First-principles data

Y2PtAs (space group Cmcm, no. 63) by r2SCAN+rVV10 => mass density 7.97 g/cm^3, formation energy with respect to competing phases 95 meV per atom, cohesive energy (E_coh) 5.95 eV/atom, DOS at EF 0.62 per eV per atom
Fe4Mo2O13 (space group R-3) by r2SCAN => mass density 4.20 g/cm^3, formation energy with respect to competing phases 61 meV per atom, cohesive energy (E_coh) 5.22 eV/atom, DOS at EF 0.10 per eV per atom
Ba2MgMoO6 (space group Fm-3m) by r2SCAN+U => mass density 6.14 g/cm^3, formation energy with respect to competing phases -39 meV per atom
Ba2Co2Al2F3 (space group P4/nmm, no. 129), ISPIN = 1 by r2SCAN => mass density 5.14 g/cm^3, cohesive energy (E_coh) 4.71 eV/atom, DOS at EF 0.223 per eV per atom
Sr3SnS (space group Pnma, no. 62) by r2SCAN => mass density 3.86 g/cm^3, formation energy with respect to competing phases 49 meV per atom, cohesive energy (E_coh) 3.71 eV/atom
Cs2ScInBr6 (space group I4/m) by r2SCAN+rVV10 => mass density 4.07 g/cm^3, cohesive energy (E_coh) 3.51 eV/atom
LiPdGa2 (space group Fm-3m, no. 225) by r2SCAN => mass density 7.36 g/cm^3, formation energy with respect to competing phases 2 meV per atom, DOS at EF 0.20 per eV per atom
VMo4SiB2 (space group I4/mcm, no. 140) by r2SCAN => mass density 8.24 g/cm^3, formation energy with respect to competing phases -37 meV per atom, cohesive energy (E_coh) 6.10 eV/atom, DOS at EF 0.54 per eV per atom
(SOCl2)2(Cl2) (space group C2/m, no. 12) by r2SCAN => mass density 1.77 g/cm^3, formation energy with respect to competing phases 10 meV per atom, cohesive energy (E_coh) 2.47 eV/atom
Cs2ZnMn2S4 (space group P4_2/nnm, no. 134) by r2SCAN+rVV10 => mass density 4.09 g/cm^3, formation energy with respect to competing phases 36 meV per atom, cohesive energy (E_coh) 3.75 eV/atom
LuPaRh2 (space group P21/m) by r2SCAN => mass density 12.34 g/cm^3, formation energy with respect to competing phases -39 meV per atom, cohesive energy (E_coh) 6.34 eV/atom, DOS at EF 0.67 per eV per atom
KGdPt5Cd2 (space group R-3m) by r2SCAN => mass density 12.96 g/cm^3, cohesive energy (E_coh) 4.59 eV/atom, DOS at EF 0.43 per eV per atom
Co4F13 (space group Immm, no. 71) by r2SCAN+U => mass density 3.92 g/cm^3, formation energy with respect to competing phases 80 meV per atom
Ca (space group P6/mmm, no. 191) by r2SCAN => mass density 1.52 g/cm^3, cohesive energy (E_coh) 2.03 eV/atom, DOS at EF 1.517 per eV per atom [expt.: Ca (fc cubic, Fm-3m): density = 1.55 g/cm³ (293 K); Ca (fcc, Fm-3m): cohesive energy = 1.82 eV per atom]
ErYCl6 (space group P-3, no. 147) by r2SCAN => mass density 3.99 g/cm^3, formation energy with respect to competing phases 35 meV per atom
spinel CaCr2O4 by r2SCAN+U => mass density 4.21 g/cm^3, formation energy with respect to competing phases 57 meV per atom [expt.: CaCr2O4 (phase not stated): density = 4.8 g/cm³ (pycnometry)]
Li3PS4 (space group I-42m, no. 121) by r2SCAN => mass density 1.91 g/cm^3, formation energy with respect to competing phases 10 meV per atom, cohesive energy (E_coh) 3.56 eV/atom
ZrAsH (space group P6_3/mmc, no. 194) by PBE => mass density 6.58 g/cm^3, cohesive energy (E_coh) 4.63 eV/atom, DOS at EF 0.01 per eV per atom
Cr8O21 (space group P-1, no. 2) by r2SCAN+U => mass density 3.07 g/cm^3, formation energy with respect to competing phases 38 meV per atom
Ba2CuSbO6 (space group Fm-3m) by r2SCAN => mass density 7.01 g/cm^3, cohesive energy (E_coh) 4.76 eV/atom, DOS at EF 0.05 per eV per atom
Be3SbF9 (space group R3) by r2SCAN+rVV10 => mass density 3.07 g/cm^3, formation energy with respect to competing phases 126 meV per atom, cohesive energy (E_coh) 4.81 eV/atom
PuMgRh2 (space group Fm-3m, no. 225) by r2SCAN => mass density 11.09 g/cm^3, formation energy with respect to competing phases 32 meV per atom, cohesive energy (E_coh) 4.54 eV/atom, DOS at EF 0.68 per eV per atom
Li3BaCu2Si2 (space group R-3m, no. 166) by r2SCAN => mass density 3.74 g/cm^3, formation energy with respect to competing phases 19 meV per atom, cohesive energy (E_coh) 3.28 eV/atom, DOS at EF 0.21 per eV per atom
PaON (space group Pnma, no. 62), ISPIN = 1 by r2SCAN+rVV10 => mass density 11.63 g/cm^3, cohesive energy (E_coh) 7.73 eV/atom